monoclinic TaNi4Ga in C2/m, (010) slab, 7.8 Å slab | r2SCAN+rVV10 | work function: 4.70 eV
rhombohedral ordered In0.2Ga0.8P0.6Sb0.4 in R3m | OFR2 | energy of formation: -0.26 eV/atom
triclinic C12H14N4 in P-1 | r2SCAN+rVV10 | elastic constant (C11): 30.6 GPa | elastic constant (C12): 9.1 GPa | elastic constant (C13): 27.0 GPa | elastic constant (C22): 48.8 GPa | elastic constant (C23): 10.4 GPa | elastic constant (C33): 37.3 GPa
monoclinic Tl2PtI4Br2 in C2/m | r2SCAN+rVV10 | band centre from the valence band top (filled shells, I 5p): -1.73 eV | electrons per atom (filled shells, Br 4p): 5.3 | band centre from the valence band top (filled shells, Br 4p): -2.28 eV